Computed values

| Formula | Symmetry | Functional | Remark | Result |
|---|---|---|---|---|
| monoclinic C3H3BrN2Se3 | P21/m, no. 11 | MACE-MPA-0+D3(BJ) (machine-learned potential) | doubtful: it relaxed to a cell whose proportions differ from the given one's by over 8% | cell volume (Z = 2) 423.2 Å³ |
| trigonal La3N2 | P-3m1, no. 164 | r2SCAN+rVV10 | - | cell volume 114.9 Å³; number of atoms in the cell 5 |
| AlCrW2O8 | P2/c | r2SCAN+U | - | cell volume (24 atoms) 246.7 Å³ |
| rhombohedral HgZn3Se2Te2 | R3m, no. 160 | PBEsol+D3 | - | cell volume (hexagonal axes) 636.0 Å³; number of atoms in the cell 24 |
| monoclinic CoNi6 | C2/m, no. 12 | GGA-PBEsol | - | cell volume 145.2 Å³; number of atoms in the cell 14 |
| orthorhombic dilead trioxide | Cmcm, no. 63 | LDA | - | cell volume (Z = 4) 298.1 Å³ |
| trigonal Sc4YBN6 | P3m1, no. 156 | MACE-MPA-0 (machine-learned potential) | - | cell volume 166.6 Å³; number of atoms in the cell 12 |
| Ta2PdPt9 | P4/mmm | r²SCAN | - | cell volume 186.0 Å³; number of formula units Z 1 |
| hexagonal YFI2 | P63/mmc, no. 194 | r2SCAN+D3(BJ) | - | cell volume (8 atoms) 225.2 Å³ |
| tetragonal VTiCN | P4/nmm, no. 129 | GGA-PBEsol | - | cell volume 72.35 Å³; number of atoms in the cell 8; volume per atom 9.044 Å³ |
| monoclinic Cu6Mn9O20 | Cm, no. 8 | r2SCAN+U+rVV10 | - | cell volume 1459 Å³; number of formula units Z 4 |
| hexagonal CoMg7Zn | P-6, no. 174 | PET-OMat-S (machine-learned potential) | - | cell volume 177.2 Å³; number of atoms in the cell 9; volume per atom 19.69 Å³ |
| Y2SiO5 | P21/c | r2SCANh | - | cell volume 397.4 Å³; number of formula units Z 4 |
| monoclinic potassium diiodoaurate(I) | P21/c, no. 14 | r2SCAN+rVV10 | - | cell volume 596.6 Å³; number of formula units Z 4 |
| rhombohedral Ru3CuGa4 | R-3m, no. 166 | r²SCAN | - | cell volume (hexagonal axes) 321.9 Å³; number of atoms in the cell 24 |
| monoclinic TiPdSi2 | P21/m, no. 11 | PET-OMAD-S (machine-learned potential) | doubtful: it relaxed to a cell whose proportions differ from the given one's by over 8% | cell volume (8 atoms) 117.0 Å³ |
| rhombohedral InGaSe2Te | R3m, no. 160 | PBE+D3(BJ) | - | cell volume (hexagonal axes) 369.0 Å³; number of formula units Z 3; volume per atom 24.60 Å³ |
| tetragonal Na4PuO5 | I4/m, no. 87 | r2SCAN+U | - | cell volume (Z = 2) 256.6 Å³ |
| monoclinic ScMg2Si2 | P21/c, no. 14 | r²SCAN | - | cell volume 792.4 Å³; number of atoms in the cell 40; volume per atom 19.81 Å³ |
| tetragonal Ba2ZrSnO6 | P4/mmm, no. 123 | rigid-ion Morse (force field) | - | cell volume 144.3 Å³; number of atoms in the cell 10 |
| rhombohedral RhSn | R-3m, no. 166 | GGA-PBEsol | - | cell volume (hexagonal axes) 104.6 Å³; number of atoms in the cell 6 |
| cubic AgCd | Fd-3m, no. 227 | r²SCAN | - | cell volume (Z = 8) 301.4 Å³; volume per atom 18.84 Å³ |
| tetragonal Cs4Ag2F13 | P4/mmm, no. 123 | r²SCAN | - | cell volume 370.3 Å³; number of atoms in the cell 19; volume per atom 19.49 Å³ |
| C15 NbCr2 | Fd-3m | GGA-PBEsol | - | cell volume (24 atoms) 324.1 Å³ |